Sn₃HgPb₂S₆ (P-31m) | LDA | conventional cell volume: 285.2 Å³ | number of formula units Z: 1
filled skutterudite Co₄InSb₁₂ | r2SCAN | cell volume (34 atoms): 761.9 Å³